Crystal, Symmetry, Theory, Remark, Result
Y2LiSi2, P4/mbm, DFT (PBEsol), -, volume of the conventional unit cell 207.8 Å³; number of atoms in the cell 10
tetragonal Pb3AsClBr2, "P4/mmm, #123", TM, -, cell volume 224.2 Å³; number of atoms in the cell 7; volume per atom 32.03 Å³
NbTiMoS6, P3m1, r²SCAN+rVV10, -, volume of the unit cell 169.8 Å³; number of atoms in the cell 9
rhombohedral Rb3Mo2Cl9, "R3m, #160", r2SCAN meta-GGA, -, unit cell volume (hexagonal axes) 1159 Å³; number of formula units Z 3
tetragonal MgCu2WN4, "I-42m, #121", DFT (PBEsol), -, unit cell volume (16 atoms) 189.3 Å³; volume per atom 11.83 Å³
orthorhombic ZrO2, "Pbca, #61", r²SCAN+SOC, -, unit cell volume 320.4 Å³; number of atoms in the cell 24; volume per atom 13.35 Å³
Na2TiMn3O8, Cc, PBE+U, -, unit cell volume 651.3 Å³; number of formula units Z 4
tetragonal SrCuZnGe2, "I-4m2, #119", DFT (PBEsol), -, cell volume (10 atoms) 186.8 Å³
tetragonal Ag2MnHfSe4, "I-42m, #121", DFT (PBE), -, volume of the conventional unit cell (16 atoms) 436.0 Å³; volume per atom 27.25 Å³
Au3Li, Pm-3m, DFT (PBEsol), -, unit cell volume 63.16 Å³; number of atoms in the cell 4; volume per atom 15.79 Å³
Cd2HgMgSe4, Pmm2, MACE-MPA-0 (machine-learned potential), -, unit cell volume (8 atoms) 237.3 Å³; volume per atom 29.66 Å³
tetragonal TaCuAg, "P4/nmm, #129", r²SCAN-L, -, conventional cell volume (6 atoms) 95.92 Å³
tetragonal LaPtAuGa2, "P4/nmm, #129", r2SCAN meta-GGA, -, cell volume V 202.1 Å³; number of formula units Z 2
Ba2Zn2BiSbF2, P4mm, HSE06 hybrid DFT, -, cell volume (8 atoms) 199.3 Å³
CdYAuGa, F-43m, HSE06 hybrid DFT, -, cell volume (Z = 4) 330.9 Å³
hexagonal IrCu2, "P-62m, #189", r²SCAN+rVV10, -, unit cell volume (9 atoms) 115.0 Å³
tetragonal BaWO4, -, WC, -, conventional cell volume 398.4 Å³; number of atoms in the cell 24; volume per atom 16.60 Å³
Sn2PtSe6, C2/m, r²SCAN+rVV10, -, volume of the unit cell 446.3 Å³; number of formula units Z 2; volume per atom 24.79 Å³
Ta3Pt, Pm-3n, r2SCAN meta-GGA, -, unit cell volume (Z = 2) 137.7 Å³; volume per atom 17.21 Å³
fcc Al, -, r2SCAN meta-GGA, -, cell volume 63.64 Å³; number of atoms in the cell 4
orthorhombic MgZn3Te3Se, "Amm2, #38", r²SCAN+rVV10, -, unit cell volume 446.5 Å³; number of formula units Z 2; volume per atom 27.90 Å³
monoclinic Nb3CN2, "C2/m, #12", PET-OMAD-S (machine-learned potential), -, unit cell volume 257.5 Å³; number of atoms in the cell 24
monoclinic InAl2Ga3PAs5, "Cm, #8", GFN1-xTB (tight binding), -, unit cell volume (Z = 2) 555.9 Å³
tetragonal Ti2HfIr2CoAl2, "P-4m2, #115", PET-OMat-S (machine-learned potential), doubtful: it relaxed to a cell whose proportions differ from the given one's by over 8%, conventional cell volume (Z = 1) 121.3 Å³